hexagonal SrY₄Si₃O₁₃ (P6₃, no. 173) / r²SCAN (remark: has imaginary modes) / electronic dielectric constant: 3.39 / refractive index: 1.84 / linear birefringence: 0.016 / sub-bandgap reflectance: 0.087 / αel: 27.7 Å³ per formula unit / highest polar LO phonon frequency: 1017 cm^-1
rhombohedral Rb₃NbSeTe₃ (R3m, no. 160), +1.2% (0001) biaxial strain / DFT-LDA / total energy per atom referenced to zero strain: 0.652 meV per atom / average of the two in-plane principal stresses (tension taken as positive): 0.288 GPa
tetragonal Co₂AlRu₃Cu₂ (I4mm, no. 107) / GGA-PBEsol / density of states within about 0.4 eV of the Fermi energy: 1.079 states/eV per atom / spin polarization P close to the Fermi level: -10.98 % / maximum zone-centre phonon frequency ω_max of the modelled cell: 327.9 cm^-1 / maximum spin magnetic moment on a single atom: 0.903 μB
trigonal FrKNaBi (P3̄m1, no. 164) / r²SCAN+rVV10 / average QTAIM charge of Fr: 0.59 e / average QTAIM charge of K: 0.70 e / average QTAIM charge of Na: 0.74 e / average QTAIM charge of Bi: -2.03 e
monoclinic Ca₂AuGa₃ (Cm, no. 8) / r²SCAN / distance between the nearest gold and gallium atoms: 2.61 angstrom / Ga–Ga nearest-neighbor distance: 2.61 angstrom / distance between the nearest calcium and gallium atoms: 3.07 angstrom
cubic Al(110) deposited on monoclinic GdTaO₄(001), fit 2 / r²SCAN+rVV10 (remark: this method failed a lab check: work of separation) / work of separation: 1.05 J m⁻²
trigonal CaMn₂N₂ (P3̄m1, no. 164) / r²SCAN / shear modulus of elasticity: 73 GPa / Young's modulus E: 182 GPa
Ca3In2P4 (C2/c) / r²SCAN / bulk modulus: 39.2 GPa
ScZrAs2 (R-3m) / r²SCAN / 3d-projected electron count per Sc site in the occupied bands: 1.9 / occupied Sc 3d band center relative to the Fermi level: -3.09 eV / 4d-projected electron count per Zr site in the occupied bands: 3.0 / 4s-projected electron count per As site in the occupied bands: 1.5 / occupied As 4s band center relative to the Fermi level: -11.62 eV / 4p-projected electron count per As site in the occupied bands: 3.9
monoclinic HfSe₃ (P2₁/m, no. 11) / r²SCAN+D4 / sliding barrier ΔE_slide: 2.18 meV/Å^2 / sliding barrier ΔE_slide (larger value if there are two inequivalent gaps): 2.18 meV/Å^2
monoclinic Ag₂Au₆Zn₃ (C2/m, no. 12) / r²SCAN / stiffness coefficient c44: 49.9 GPa / stiffness coefficient c55: 28.6 GPa / stiffness coefficient c66: 47.8 GPa / stiffness coefficient c15: 1.7 GPa / stiffness coefficient c25: -3.7 GPa / stiffness coefficient c35: -1.1 GPa
monoclinic RaBa(O₂)₂ (P2₁/m, no. 11) / r²SCAN+rVV10 / E_form: -2.08 eV atom⁻¹
trigonal CaMg₂P₂ (P3̄m1, no. 164), 300 K / r²SCAN / frequency below which phonons contribute 50% of κL in 100 nm grains: 119 cm^-1 / frequency below which phonons contribute 90% of κL in 100 nm grains: 214 cm^-1
L12 TaAl₃ / HSE / lowest optical-branch frequency at the BZ center (negative for an imaginary mode): 197.5 cm^-1
cubic CsFeO₂ / r²SCAN+U / calculated absorption onset offset E_onset − Eg: 0.05 eV / optical birefringence at 589 nm: 0.000 / RI at 589 nm: 2.05
monoclinic Ca₅MgSe₆ (C2/m, no. 12), 300 K / r²SCAN+rVV10 / median MFP of heat-carrying phonons: 39 nm / median vg of heat-carrying phonons: 2.6 km s⁻¹ / median relaxation time of heat-carrying phonons: 14 ps